trigonal V3S2Se4 (P3m1) | r²SCAN | magnetic moment 0.32 Bohr magnetons per atom
hexagonal MoW3Se4S4 (P-6m2) | r²SCAN | powder SHG coefficient 11.8 pm/V | largest second-harmonic generation d coefficient for all-parallel polarisations 17.1 pm/V | Miller's delta 0.010 pm/V
monoclinic SnSr2F8 (Cm), 119Sn nuclear gamma resonance (NGR) spectrum | r²SCAN | Sn isomer shift δ (vs. CaSnO3 or SnO2) -0.32 mm/s | quadrupole splitting ΔEQ of Sn -1.05 mm/s | electric field gradient Vzz at Sn 12.7 ×10²¹ V/m² | EFG asymmetry parameter η at the Sn site 0.10
Au7Zn3 (C2/m) | r²SCAN | N(EF) 0.27 per eV per atom
monoclinic Au3FeO6 (C2/m), at T = 300 K | r2SCAN+U | intragrain lattice thermal conductivity along a for a grain size of 100 nm 9.9 W/m-K | single-grain lattice thermal conductivity κl (b axis, 100 nm grain) 12 W/m-K | grain-interior phonon thermal conductivity parallel to c at 100 nm grain size 8.6 W/m-K
monoclinic In3Cr2Ti4C3 (C2/c) | r²SCAN | Ti 3d PDOS at EF (states/eV/Ti atom) 0.56 | Cr 3d PDOS at EF (states/eV/Cr atom) 0.81 | In 5s PDOS at EF (states/eV/In atom) 0.024 | In 5p PDOS at EF (states/eV/In atom) 0.14 | C 2p PDOS at EF (states/eV/C atom) 0.079
bilayer with SnSb2Te4 on top of HfS2 | r2SCAN+rVV10 (remark: unreliable, as it has next to no gap) | interlayer binding energy per unit area 14.2 meV/Å^2 | interfacial distance 3.47 angstrom | interface dipole -0.232 eV
tetragonal Co2PrP2 (I4/mmm), (101) facet, terminated by P over Co | r²SCAN | azimuthally averaged tensile surface stress 2.2 N/m
orthorhombic ZnIr2Mg2 (Immm) | r²SCAN | ΔHf -0.32 eV/atom
Ni5Ir (P-62m) | r²SCAN | 1D u_rms(Ni) at 298 K 0.069 angstrom | 1D u_rms(Ir) at 298 K 0.058 angstrom
triclinic K2AsHF6 (P1) | r²SCAN | conduction-band effective mass at 2° from the a axis 0.84 mₑ | electron effective mass m* parallel to the reciprocal axis b* 12 mₑ | electron effective mass at 20° from the normal to the ab plane 49 mₑ
cubic AmNaCs2F6 (Fm-3m) | r²SCAN | minimum Am–F interatomic distance 2.28 angstrom | minimum Na–F interatomic distance 2.31 angstrom | minimum Cs–F interatomic distance 3.24 angstrom